Computed values

ordered In₁.₅Ga₀.₅S₃ (space group R3), neutral S monovacancy (V(S)) (site 1 of 2), 30-atom cell | PBEsol | mean outward shift of the defect site's first shell of neighbours: -0.132 Å | largest shift of a host atom: 0.797 Å
ordered Sn₀.₇₅Ge₀.₂₅O₂ (space group Pmm2), neutral Sn monovacancy (V(Sn)) (site 6 of 6), 24-atom cell | PBE | mean outward shift of the defect site's first shell of neighbours: 0.073 Å | largest shift of a host atom: 0.444 Å
nickel monosilicide (NiSi) (space group Pmmn), neutral Ni monovacancy (V(Ni)), 32-atom cell | r2SCAN | mean outward shift of the defect site's first shell of neighbours: -0.034 Å | largest shift of a host atom: 0.049 Å
TiV₃O₈ (space group Cmmm), neutral antisite Ti on the vanadium sublattice (Ti(V)) (site 1 of 2), 24-atom cell | PBEsol | mean outward shift of the defect site's first shell of neighbours: 0.031 Å | largest shift of a host atom: 0.075 Å